{"compound": "Ca-Pd-Al compound Ca₂Pd₂Al", "space_group": "C2/c", "method": "r²SCAN", "r2SCAN resistivity of a square wire of width 8 nm at 300 K, including any spin-orbit correction [μΩ-cm]": 34.9, "Drude relaxation time at 300 K (r2SCAN, with any spin-orbit correction) [fs]": 28.2, "phonon-limited resistivity at 77 K from the Ziman formula (r2SCAN, including any spin-orbit correction) [μΩ-cm]": 3.15, "plasma frequency (r2SCAN, with any SOC correction) [eV]": 2.96, "phonon-limited TCR at 300 K (r2SCAN, including any SOC correction) [% per K]": 0.364, "ratio of worst-direction to best-direction resistivity in r2SCAN, after any SOC correction": 3.29}
{"compound": "scandium technetium carbide Sc₃TcC₄", "space_group": "Immm", "system": "spin-orbit: if heavy", "method": "r²SCAN", "r2SCAN resistivity of a square wire of width 8 nm at 300 K, including any spin-orbit correction [μΩ-cm]": 35.4}
{"compound": "lanthanum nickel phosphide La₂NiP", "space_group": "Cmcm", "method": "r²SCAN", "r2SCAN resistivity of a square wire of width 8 nm at 300 K, including any spin-orbit correction [μΩ-cm]": 56.9, "Drude relaxation time at 300 K (r2SCAN, with any spin-orbit correction) [fs]": 10.1, "phonon-limited resistivity at 77 K from the Ziman formula (r2SCAN, including any spin-orbit correction) [μΩ-cm]": 14.60, "plasma frequency (r2SCAN, with any SOC correction) [eV]": 2.61, "phonon-limited TCR at 300 K (r2SCAN, including any SOC correction) [% per K]": 0.347, "ratio of worst-direction to best-direction resistivity in r2SCAN, after any SOC correction": 13.37}
{"compound": "Li2Ca2Cu3Zn12", "space_group": "R-3m", "system": "spin-orbit: if heavy", "method": "r²SCAN", "r2SCAN resistivity of a square wire of width 8 nm at 300 K, including any spin-orbit correction [μΩ-cm]": 23.6}